Simulation summary

orthorhombic BaSi2 (Pnma) by r2SCAN => electron–LO-phonon coupling constant αe 0.712, Eb (electron polaron) 14 meV, polaron-renormalized electron effective mass 0.50 mₑ, Fröhlich α (holes) 0.769, hole polaron binding energy 15 meV, m_pol (holes) 0.62 mₑ